Computed values

Formula	Symmetry	Method	Result
BaFe2O4·H2O	Cm	r²SCAN+rVV10	unit cell volume 478.4 Å³; number of atoms in the cell 40
LiNbO3-type zinc metatitanate	-	rigid-ion Morse (force field)	unit cell volume (hexagonal axes) 303.4 Å³; number of atoms in the cell 30
Mn2CoNi4Cu	I4/mmm	DFT-r2SCAN	unit cell volume (Z = 2) 182.7 Å³
Ho3ScO6	Ia-3	DFT-r2SCAN	unit cell volume 1111 Å³; number of atoms in the cell 80
FeCo4Al3	P4/mmm	DFT-r2SCAN	unit cell volume 90.88 Å³; number of atoms in the cell 8
LiNbO3-type magnesium titanate	R3c	DFT-HSE06	unit cell volume (hexagonal axes) 303.9 Å³; number of formula units Z 6
Zr4Nb2CN5	Pm	SevenNet-l3i5 (machine-learned potential)	unit cell volume 143.8 Å³; number of atoms in the cell 12; volume per atom 11.98 Å³
Ca3Nb2O8	C2/m	DFT-HSE06	unit cell volume 382.4 Å³; number of formula units Z 2
Cs3ScCl6	Fm-3m	BLYP	unit cell volume 1543 Å³; number of formula units Z 4; volume per atom 38.57 Å³
LuNiCd5	Cmcm	DFT-r2SCAN	unit cell volume 560.8 Å³; number of formula units Z 4
Sc2HfTiIr3	Cm	DFT-PBEsol	unit cell volume 250.6 Å³; number of formula units Z 2
Ba2AlAmO5	P2_1	DFT-r2SCAN	unit cell volume 297.5 Å³; number of formula units Z 2
Ca4GeTe4Se	I4	DFT-PBEsol	unit cell volume (20 atoms) 590.6 Å³
Ge2OS	P-4m2	DFT (LDA)	unit cell volume 66.46 Å³; number of atoms in the cell 4
Y2HfIr2In3	Amm2	DFT-r2SCAN	unit cell volume (16 atoms) 349.8 Å³
LiPH2	Imm2	r²SCAN+rVV10	unit cell volume 116.0 Å³; number of atoms in the cell 8